Compound  Space group  Theory  Result
GeSc2Te4  #119  optB88-vdW  volume of the unit cell (Z = 2) 415.9 Å³
Zn2HfTiN4  Pmn21  hybrid DFT (HSE06)  volume of the conventional unit cell 202.7 Å³; number of formula units Z 2; volume per atom 12.67 Å³
Ba2MgInZn2Ga4  #21  OFR2  conventional cell volume 457.0 Å³; number of formula units Z 2
Nb2PbC  #194  DFT (r2SCAN)  volume of the unit cell (Z = 2) 133.4 Å³; volume per atom 16.67 Å³
LaCo4Cu  P-6m2  DFT-PBE  unit cell volume 88.26 Å³; number of formula units Z 1
Ru2Rh  #15  DFT (LDA)  volume of the conventional unit cell 157.6 Å³; number of atoms in the cell 12
PrIr3B2  #191  r²SCAN+rVV10  unit-cell volume 81.72 Å³; number of atoms in the cell 6; volume per atom 13.62 Å³
Na2CdBr2Cl2  Cmmm  vdW-DF-C09  unit-cell volume 363.6 Å³; number of formula units Z 2
Al5GaP3As3  #157  SevenNet-0 (machine-learned potential)  volume of the conventional unit cell 266.4 Å³; number of formula units Z 1
Ge2Bi2S5  #8  DFT (r2SCAN)  cell volume (18 atoms) 457.7 Å³; volume per atom 25.43 Å³
Ta (tantalum)  #229  DFT-PBEsol  unit cell volume 35.28 Å³; number of atoms in the cell 2
B2AsSb  #160  BEEF-vdW  conventional cell volume (hexagonal axes) 391.7 Å³; number of formula units Z 6
InGaPSb  #25  DFT-PBEsol  unit-cell volume 107.4 Å³; number of formula units Z 1
MgZn3Se2Te2  #38  PET-OMAD-S (machine-learned potential)  cell volume V (16 atoms) 418.8 Å³
Sr2BaGa  #99  hybrid DFT (HSE06)  unit cell volume (4 atoms) 179.4 Å³
ZnCdAs4  #22  SOGGA  unit cell volume 534.6 Å³; number of formula units Z 4; volume per atom 22.28 Å³
Ba2MgAg3Sn4  P-4m2  PET-OMat-S (machine-learned potential)  unit cell volume (10 atoms) 280.2 Å³
PdTl2BrCl5  #107  hybrid DFT (HSE06)  unit cell volume (Z = 2) 508.7 Å³; volume per atom 28.26 Å³
BaSr2Hg4  #71  SevenNet-l3i5 (machine-learned potential)  conventional cell volume (Z = 2) 489.6 Å³
MoWPd2Pt2  #25  EAM (force field)  unit cell volume (12 atoms) 189.3 Å³
TaSn2S5Se  #156  PBE+D3(BJ)  volume of the conventional unit cell (9 atoms) 194.7 Å³
TiO2 (titanium dioxide)  #154  revPBE  unit-cell volume 182.7 Å³; number of atoms in the cell 9
In (indium)  #221  AM05  cell volume 27.44 Å³; number of atoms in the cell 1
CoPd2TlH  #47  DFT (r2SCAN)  cell volume V (5 atoms) 65.90 Å³; volume per atom 13.18 Å³
CoCu  P-6m2  EAM (force field)  volume of the conventional unit cell (Z = 1) 22.98 Å³; volume per atom 11.49 Å³
LaRuGe  #129  DFT (r2SCAN)  unit-cell volume 133.2 Å³; number of atoms in the cell 6; volume per atom 22.20 Å³
orthorhombic platinum monogermanide  -  MACE-MPA-0 (machine-learned potential)  conventional cell volume 134.2 Å³; number of formula units Z 4
BeHg2TeSe2  Cmc21  DFT (r2SCAN)  unit-cell volume (24 atoms) 637.0 Å³
Ga2PN  #123  DFT (LDA)  unit cell volume 52.21 Å³; number of atoms in the cell 4
Cd4As3P5  #1  DFT (r2SCAN)  conventional cell volume 298.9 Å³; number of formula units Z 1; volume per atom 24.90 Å³
perovskite NdNiO3  #62  DFT-PBE  conventional cell volume (Z = 4) 227.0 Å³
RbSc(SeO3)2  #186  vdW-DF2  unit-cell volume 352.4 Å³; number of formula units Z 2